In4Al4NP7 in Cm by GFN1-xTB (tight binding) => unit cell volume (32 atoms) 723.8 Å³, volume per atom 22.62 Å³